First-principles data

r2SCAN+rVV10 run on Ba4OI6 (P6_3mc) finished: constant-volume specific heat capacity at 298 K = 0.202 J/(g K)
r2SCAN+rVV10 run on CsGdZnSe3 (Cmcm) finished: constant-volume specific heat capacity at 298 K = 0.244 J/(g K)
r2SCAN+rVV10 run on Cs2RbPaSe4 (P2/m) finished: constant-volume specific heat capacity at 298 K = 0.217 J/(g K)
DFT-r2SCAN run on K2ZrO3 (Pnma) finished: constant-volume specific heat capacity at 298 K = 0.578 J/(g K)
DFT-r2SCAN run on RbK(NO3)2 (C2/c) finished: constant-volume specific heat capacity at 298 K = 0.678 J/(g K)
r2SCAN+rVV10 run on AlSb (P4_2/mnm) finished: constant-volume specific heat capacity at 298 K = 0.306 J/(g K)
DFT-r2SCAN run on BiScS3 (R3c) finished: constant-volume specific heat capacity at 298 K = 0.330 J/(g K)
r2SCAN+rVV10 run on K4BaV2S8 (Ibam) finished: constant-volume specific heat capacity at 298 K = 0.521 J/(g K)
DFT-r2SCAN run on TlV3O8 (P2_1/m) finished: constant-volume specific heat capacity at 298 K = 0.452 J/(g K)
DFT-r2SCAN run on MgBeSi2P4 (I-4) finished: constant-volume specific heat capacity at 298 K = 0.744 J/(g K)
DFT-r2SCAN run on YAgW2O8 (C2/m) finished: constant-volume specific heat capacity at 298 K = 0.328 J/(g K)
DFT-r2SCAN run on Rb2Se2O7 (C2/c) finished: constant-volume specific heat capacity at 298 K = 0.478 J/(g K)
r2SCAN+rVV10 run on Ba2GaSbO (P2_1/m) finished: constant-volume specific heat capacity at 298 K = 0.244 J/(g K)
DFT-r2SCAN run on ZrIrSb (F-43m) finished: constant-volume specific heat capacity at 298 K = 0.175 J/(g K)
r2SCAN+U run on CaVSi2O6 (C2/c) finished: constant-volume specific heat capacity at 298 K = 0.687 J/(g K)
DFT-r2SCAN run on Al2S3 (I4_1/amd) finished: constant-volume specific heat capacity at 298 K = 0.706 J/(g K)